{"formula": "yttrium rhenium ruthenium silicide (YReRu₂Si₂)", "sg": "Cmmm, no. 65", "xc": "optB88-vdW", "unit cell volume (12 atoms) [Å³]": 198.7, "volume per atom [Å³]": 16.56}